Simulation summary

We ran PBEsol+DMFT on V5S6 (space group P-31c, no. 163) and found that its maximum dynamically screened moment of a d shell in the paramagnetic state is 0.696 μ_B, its largest instantaneous d-shell moment m_inst is 1.971 μ_B and its quasiparticle mass renormalization is 1.615.